| compound | symmetry | theory | permittivity at 633 nm (ε1) | permittivity at 633 nm (ε2) |
|---|---|---|---|---|
| Hf3Pd2Zn3 | P-62m | r2SCAN meta-GGA | -7.1 | 22 |